DFT (r2SCAN) gives MgPdSn3 (C2/m) a bare plasma frequency ω_pl of 4.23 eV, a √⟨v_F²⟩ of 7.16 ×10⁵ m/s, a ρ_0λ product of 20.9 ×10⁻¹⁶ Ω m², a minimum plasma energy ħω_p of 3.35 eV, a largest principal value of ω_p of 5.30 eV and a ρλ product along the best axis of 14.3 ×10⁻¹⁶ Ω m².
Stillinger-Weber (force field) gives Hg2ZnSe3 (P3m1) (at 4 GPa) (remark: without LO-TO splitting) a highest Γ-point phonon frequency of 334 1/cm.
Stillinger-Weber (force field) predicts that ordered CdSe0.8Te0.2 (R3m) has an elastic tensor component C44 of 25.96 GPa, a Poisson's ratio (Hill) of 0.268, a longitudinal sound velocity v_l (polycrystalline) of 3.876 km/s, a v_t (polycrystal) of 2.183 km/s and a Debye temperature Θ_D from the average sound velocity of 235.7 K.
r2SCAN+rVV10 predicts that Ba(PF6)2 (P1) has a stiffness matrix element C24 of -1.6 GPa, a stiffness matrix element C25 of -3.9 GPa, a stiffness matrix element C26 of 0.1 GPa, a stiffness matrix element C34 of 0.8 GPa, a stiffness matrix element C35 of 1.4 GPa and a stiffness matrix element C36 of 0.9 GPa.
DFT (PBEsol) gives CdRhNiIn (F-43m) (remark: without LO-TO splitting) a highest Γ-point phonon frequency of 194 1/cm.
DFT-LDA predicts that H5NCl2 (Imm2) (at 8 GPa) has a lowest zone-center optical phonon frequency (negative if imaginary) of 143.1 1/cm.
r2SCAN+U+rVV10 predicts that Rb3Mg2MnCl9 (P-3m1) has a ΔE_hull of 2 meV/atom and a mass density of 3.02 g cm⁻³.
DFT (r2SCAN) predicts that La6RhZn2 (P-62m) has a local magnetic moment on Zn of -0.03 μ_B.
hybrid DFT (HSE06) gives Ag3Cu5 (P2/m) (+3% biaxial strain in the (001) plane, other dimensions held) (remark: doubtful: the k-mesh, or the interpolation on it, may be too coarse) a density of states within about 0.2 eV of the Fermi energy of 0.224 states/eV per atom.
r2SCAN+rVV10 gives AlVSeS3 (P-1) a theoretical minimum direct energy gap of 0.09 eV.
r2SCAN with HSE06 band edges predicts that Dy_Na in moskvinite-(Y) (KNa2YSi6O15) (remark: further charges may be stable) has an E_ZPL (hole capture, initial charge 0) of 5.65 eV, an E_rel (h⁺ capture at q = 0) of 1.94 eV, an average vibrational quantum for hole capture by a center of charge 0 of 65 meV, a classical nonradiative hole-trapping barrier (defect charge 0 before capture) of 1.77 eV, a peak photon energy emitted if hole capture by the 0 charge state is radiative of 3.70 eV and a spectral width of the emission at T = 300 K (h⁺ capture, initial q = 0) of 0.91 eV.
r2SCAN with HSE06 band edges gives Li_Cd in CuCdGaS3 (Cm) (in the growth that favours it most) a defect formation enthalpy with the Fermi energy at midgap of -0.08 eV.
DFT (r2SCAN) predicts that Ba3CaIr2O9 (P-3m1) has a fractional change in magnetic moment per fractional change in volume of 0.10 and an inverse volume compressibility of 141 GPa.
DFT (r2SCAN) predicts that Ni2RuPd (P4/mmm) has an unscreened Drude plasma frequency ħω_p of 5.61 eV, a lowest unscreened intraband plasma energy over electric-field directions of 4.68 eV, a lowest plasmon energy of 8.80 eV, a quasi-static Q_LSPR (−ε_1/ε_2) at 633 nm of 0.91, a total solar absorptance of an opaque surface of 21 % and a visible light transmittance of a 10 nm film of 13 %.
r2SCAN+rVV10 gives KNaAl2Br8 (R-3) a Na quadrupolar coupling constant C_Q (absolute value) of 0.216 MHz, a highest NQR transition frequency for Na of 0.108 MHz, an EFG tensor eigenvalue V_zz for Al of -0.18 ×10²¹ V/m², a quadrupole asymmetry parameter for aluminum of 0.00, an Al quadrupolar coupling constant C_Q (absolute value) of 0.639 MHz and a highest NQR transition frequency for Al of 0.192 MHz.
rev-vdW-DF2 predicts that TiSnPtTe6 (Cm) (-3.6% biaxial strain in the (010) plane) has a density of states within about 0.2 eV of the Fermi energy of 0.387 states/eV per atom and a ⟨σ_∥⟩ (tension positive) of -2.669 GPa.